At the r2SCAN+rVV10 level, the (001) surface of Ba2ZnAsN (P21/m) (ending in Ba over As) shows a surface energy of 0.64 J/m².

According to r²SCAN, the full-Heusler GeMnNi2(111) surface has a work function of 3.82 eV.

According to r²SCAN, a neutral V(Zr) center in Heusler Au2InZr (#225) (Zr-rich) has a formation energy of 1.35 eV.

According to HSE06 + SOC, CB electrons in WO3 (tungstia) (#204) has a Seebeck coefficient at 900 K (doping 1e+18 per cm³) of -650 μV/K, a Seebeck coefficient at 900 K (doping 1e+19 per cm³) of -453 μV/K, a Seebeck coefficient at 900 K (doping 1e+20 per cm³) of -268 μV/K and a Seebeck coefficient at 900 K (doping 1e+21 per cm³) of -109 μV/K.

According to PBEsol, Si substituting for Co in L10 CoPt (P4/mmm) (1 in 16) (remark: doubtful) has a net spin moment of the cell of 33.01 μB.

According to r2SCAN+rVV10, CsSe3TmZn (#63) has a rms displacement at 298 K (Cs, a) of 0.131 Å, a rms displacement at 298 K (Cs, b) of 0.126 Å, a rms displacement at 298 K (Cs, c) of 0.172 Å, a rms displacement at 298 K (Tm, a) of 0.087 Å, a rms displacement at 298 K (Tm, b) of 0.116 Å and a rms displacement at 298 K (Tm, c) of 0.089 Å.

At the r2SCAN+rVV10 level, YInSe3 (R3m) (at 300 K) shows a frequency below which heat is carried in 100 nm grains (50%) of 52 cm-1 and a frequency below which heat is carried in 100 nm grains (90%) of 84 cm-1.

According to r2SCAN+U, Rb2CoPdCl6 (R-3m) has a magnetic moment of 0.10 μB per atom.

According to r²SCAN, GeTeZr2 (#194) has a density of 7.00 g/cm³, an energy above competing phases of -22 meV/atom, a cohesive energy of 5.40 eV/atom and a states at Fermi level of 0.29 per eV per atom.

Experiment gives unstrained MgTe (phase not stated) a zone-centre TO phonon of 235 cm⁻¹ (300 K, Raman spectroscopy). At the PBEsol level, zinc-blende magnesium telluride (-1% uniaxial strain along [001]) (remark: without LO-TO splitting) shows a highest zone-center phonon of 240 cm⁻¹.

According to r2SCAN + SOC, CB electrons in ordered Ba0.8Sr0.2SnO3 (#123) has a Seebeck coefficient at 600 K (doping 1e+18 per cm³) of -380 μV/K, a Seebeck coefficient at 600 K (doping 1e+19 per cm³) of -192 μV/K and a Seebeck coefficient at 600 K (doping 1e+20 per cm³) of -51 μV/K.

At the r²SCAN level, LiBaNb2O6F (I-4m2) shows a nearest neighbours (Nb–O) of 1.76 Å, a nearest neighbours (Li–O) of 2.11 Å, a nearest neighbours (Nb–F) of 2.58 Å and a nearest neighbours (Ba–F) of 2.73 Å.